DFT results

NiAu₆Zn₃ [#11]
functional: r2SCAN
average volume of nickel atoms by Bader partitioning: 11.3 Å^3
average volume of gold atoms by Bader partitioning: 18.6 Å^3
average volume of zinc atoms by Bader partitioning: 11.3 Å^3

La₂CrPt₃As₄ [#115]
functional: r2SCAN
average volume of lanthanum atoms by Bader partitioning: 21.6 Å^3
average volume of chromium atoms by Bader partitioning: 13.8 Å^3
average volume of platinum atoms by Bader partitioning: 22.0 Å^3
average volume of arsenic atoms by Bader partitioning: 19.0 Å^3

La₆Ag₂O [#14]
functional: r2SCAN
average volume of lanthanum atoms by Bader partitioning: 31.0 Å^3
average volume of silver atoms by Bader partitioning: 33.8 Å^3
average volume of oxygen atoms by Bader partitioning: 13.3 Å^3

NaNpW₂O₈ [#82]
functional: r²SCAN+U
average volume of sodium atoms by Bader partitioning: 8.4 Å^3
average volume of neptunium atoms by Bader partitioning: 17.9 Å^3
average volume of tungsten atoms by Bader partitioning: 10.0 Å^3
average volume of oxygen atoms by Bader partitioning: 14.5 Å^3

PaOsSn [#189]
functional: r2SCAN
average volume of protactinium atoms by Bader partitioning: 20.6 Å^3
average volume of osmium atoms by Bader partitioning: 23.3 Å^3
average volume of tin atoms by Bader partitioning: 19.5 Å^3

Cu4AgAu3 [I4/mmm]
functional: r2SCAN
average volume of copper atoms by Bader partitioning: 11.3 Å^3
average volume of silver atoms by Bader partitioning: 15.6 Å^3
average volume of gold atoms by Bader partitioning: 18.3 Å^3

Ag₄Ga₃ [#148]
functional: r2SCAN
average volume of silver atoms by Bader partitioning: 18.3 Å^3
average volume of gallium atoms by Bader partitioning: 16.0 Å^3

C₁₆H₁₈Br₂N₂Zn [#11]
functional: r²SCAN+rVV10
average volume of nitrogen atoms by Bader partitioning: 14.1 Å^3
average volume of hydrogen atoms by Bader partitioning: 6.8 Å^3
average volume of zinc atoms by Bader partitioning: 12.6 Å^3
average volume of carbon atoms by Bader partitioning: 10.4 Å^3
average volume of bromine atoms by Bader partitioning: 40.6 Å^3

SrZn₂Ga₅ [#71]
functional: r2SCAN
average volume of strontium atoms by Bader partitioning: 19.7 Å^3
average volume of zinc atoms by Bader partitioning: 17.6 Å^3
average volume of gallium atoms by Bader partitioning: 20.1 Å^3

Au4In3Ge [Pmm2]
functional: r2SCAN
average volume of gold atoms by Bader partitioning: 22.9 Å^3
average volume of indium atoms by Bader partitioning: 18.2 Å^3
average volume of germanium atoms by Bader partitioning: 17.8 Å^3

FrLuO₂ [#194]
functional: r2SCAN
average volume of francium atoms by Bader partitioning: 29.7 Å^3
average volume of lutetium atoms by Bader partitioning: 12.7 Å^3
average volume of oxygen atoms by Bader partitioning: 15.7 Å^3

MgPdAs [P4/nmm]
functional: r2SCAN
average volume of magnesium atoms by Bader partitioning: 6.3 Å^3
average volume of palladium atoms by Bader partitioning: 18.9 Å^3
average volume of arsenic atoms by Bader partitioning: 27.8 Å^3